Calculated properties

Fe7Ni5 (space group #65), helium at an interstitial site
functional: DFT-r2SCAN
binding energy of a single interstitial He atom: -4.44 eV
partial atomic volume of a single added He atom: 7.4 Å^3
change in total magnetization of the cell upon insertion of one He atom: 0.18 μ_B